compound  space group  functional  modulus of the Pa atomic spin moment with SO coupling [Bohr magnetons]  modulus of the Co atomic spin moment with SO coupling [Bohr magnetons]  total spin moment M_spin with spin–orbit coupling (SOC) [μB per formula unit]
PaCo2Ni  P4/mmm, no. 123  DFT (r2SCAN)  0.26  0.56  0.69